First-principles data

Calculations on CaSnGeO5 (space group C2/c) with SevenNet-0 (machine-learned potential) yield a cell volume (32 atoms) of 427.7 Å³ and a volume per atom of 13.37 Å³. Calculations on Ni3PdPt3 (space group R-3) with r²SCAN yield a cell volume (hexagonal axes) of 565.3 Å³ and a number of formula units Z of 6. Calculations on Ba2Sc2AsP (space group Imma) with HSE06 yield a cell volume of 788.6 Å³ and a number of formula units Z of 4. Calculations on rhombohedral Y3Mn2Fe7 (space group R-3m, rhombohedral) with r²SCAN yield a cell volume (hexagonal axes) of 589.0 Å³, a number of atoms in the cell of 36 and a volume per atom of 16.36 Å³. Calculations on cubic SiO2 (space group Pn-3m, cubic) with r²SCAN yield a cell volume of 53.76 Å³ and a number of formula units Z of 2. Calculations on trigonal BaAlSiH (space group P3m1, trigonal) with r²SCAN yield a cell volume of 84.88 Å³, a number of atoms in the cell of 4 and a volume per atom of 21.22 Å³. Calculations on orthorhombic Sr2Ga2O5 (space group Pbca, orthorhombic) with r²SCANh yield a cell volume (Z = 8) of 1025 Å³. With PET-OMat-S+D3(BJ) (machine-learned potential), we obtain for NaInI4 (space group I-4) a cell volume (Z = 2) of 531.9 Å³ and a volume per atom of 44.33 Å³.